F-43m GaAs(110) on Fm-3m MgO(100); r2SCAN+rVV10; work of interfacial separation 0.309 J/m²; minimum distance across the interface d_min 3.00 Å; interface dipole 0.327 eV